First-principles data

Crystal  Space group  System  Method  Remark  Result
Ni6Al2B  Fm-3m  -  r2SCAN+rVV10  -  net spin moment 0.00 μB/atom
rock-salt yttrium bismuthide (111) surface  Fm-3m  terminated by a half layer of Y, with Bi beneath  r2SCAN+rVV10  -  specific surface energy 1.44 J/m2
C8H5ClN4  P-1  -0.5% (001) biaxial strain  r2SCAN+D3(BJ)  -  maximum distance from C to its first-shell neighbors 1.472 Å; ε⊥ (normal to the (001) plane) 0.414 %
CsKSF6  P312  lattice fixed to that of CsKSeF6  PBEsol  -  median of the optical transition energies 8.245 eV
a-TiO2-SiO2-GeO2-La2O3 (15.5 mol% SiO2, 9.3 mol% GeO2 and 3.1 mol% La2O3, balance TiO2)  -  -  r2SCAN+rVV10  a learned potential made the glass  density 3.830 g/cc; Young's modulus (Y) 89.786 GPa; mean cationic coordination number ⟨CN⟩ 5.330; mean bond distance 1.939 Å; energy of formation ΔEf -3.127 eV atom⁻¹
BaZn2Ge2  I4/mmm  -  r2SCAN  -  shear modulus 39.3 GPa; Young's modulus (Y) 96.5 GPa; Poisson ratio (ν) 0.23; density 6.35 g/cc; B 59.3 GPa; universal anisotropy index A^U 0.18
Ca2AcSbO6  Pc  -  r2SCAN shifted to the HSE06 gap  -  n(589 nm) nearly ⊥ ab 1.91; nb(589 nm) 1.92; index of refraction at 589 nm along a principal axis tilted 7° from a 1.93
F-43m GaAs(110) on P31c Si3N4(10-10)  -  -  r2SCAN+rVV10 with HSE06 band edges  -  valence band discontinuity ΔEv (positive if higher in the film) 1.89 eV; conduction band discontinuity ΔEc (positive if higher in the film) -2.95 eV
Sc2HfNi4Ge4  Immm  -  r2SCAN  -  reflectance at a wavelength of 450 nm 46 %; reflectance at a wavelength of 550 nm 51 %; reflectance at a wavelength of 633 nm 49 %; reflectance at a wavelength of 650 nm 48 %
C10H11Br2CuNO5S  P-1  -  HSE06  -  calculated min. direct gap 2.94 eV
ordered Ga0.6Al0.4  P-1  -  r2SCAN  -  width of the energy range where the principal components of Re ε differ in sign 0.00 eV; mean imaginary part of the interband dielectric function from 800 to 2500 nm 108
Zr4GaSi  I422  -  r2SCAN  -  bulk modulus 121 GPa